Computed values

Formula  Space group  Case  Functional  net magnetic moment μ [μ_B/atom]
Co2AgCu  R-3m  (11-20) surface, 3.9 Å film  DFT-HSE06  1.05
Mg9Nb7O24  R3  -  DFT-r2SCAN  0.12
TaCo2In  Fm-3m  on the lattice of TaRu2In  DFT-r2SCAN  0.50
monoclinic Hf4CoCuP2  Pm  -  DFT-r2SCAN  0.00